Simulation summary

HSEsol run on Hg26BeS27 in F-43m finished: unit-cell volume = 5296 Å³, number of formula units Z = 4, volume per atom = 24.52 Å³
HSE06 run on tetragonal CuIn2PSe2 in I-4m2, No. 119 finished: conventional cell volume = 301.3 Å³, number of atoms in the cell = 12
r²SCAN run on monoclinic HfNb4Sb3Te in Cm, No. 8 finished: unit cell volume = 399.2 Å³, number of formula units Z = 2
GGA-PBEsol run on monoclinic ZnIn2S2Se2 in C2, No. 5 finished: unit cell volume = 349.7 Å³, number of atoms in the cell = 14
PET-OMat-S (machine-learned potential) run on orthorhombic ordered Hf0.5Ti0.5O2 in P2_12_12, No. 18 finished: unit-cell volume = 137.5 Å³, number of atoms in the cell = 12
r²SCAN run on Ta5NbIr4Pt2Al4Sb2 in C2 finished: unit-cell volume (36 atoms) = 676.8 Å³
LDA run on monoclinic ordered CsNa1.5Li0.5As0.5P0.5 in Pm, No. 6 finished: conventional cell volume = 230.1 Å³, number of atoms in the cell = 8, volume per atom = 28.76 Å³
GGA-PBEsol run on cubic AcH2 in Fm-3m, No. 225 finished: conventional cell volume (12 atoms) = 199.1 Å³